At the full matrix elements in PBEsol, on HSE06's bands level, tetragonal MgKP (space group P4/nmm) shows an electron mobility μe (full matrix elements) of 210 cm2/V·s and a full-matrix-element hole mobility of 12 cm2/V·s.